TiIn6 in Fm-3m; rMS-RPBEl; unit cell volume (Z = 4): 686.6 Å³
dry ice (carbon dioxide); DFT (r2SCAN); unit cell volume: 173.5 Å³; number of formula units Z: 4
K2Cr2TiSe6 in C2/m; r²SCAN+rVV10; unit cell volume: 542.3 Å³; number of atoms in the cell: 22
ordered Mo0.5W0.5S2 in P-6m2; GFN1-xTB (tight binding) (remark: doubtful: it relaxed to a cell whose proportions differ from the given one's by over 8%); unit cell volume: 103.8 Å³; number of atoms in the cell: 6
W3Ti in Fm-3m; DFT (r2SCAN); unit cell volume (16 atoms): 252.4 Å³
CdCl2-type cobaltous chloride in R-3m; optB88-vdW; unit cell volume (hexagonal axes): 184.5 Å³; number of formula units Z: 3
rutile magnesium difluoride; PBEsol+D3(BJ); unit cell volume (Z = 2): 64.86 Å³
Ti6AuIn in Pm-3; DFT (PBEsol); unit cell volume: 133.0 Å³; number of formula units Z: 1; volume per atom: 16.62 Å³